With rev-vdW-DF2, we obtain for hafnium tetrachloride (P2/c) a unit cell volume of 270.3 Å³ and a number of formula units Z of 2.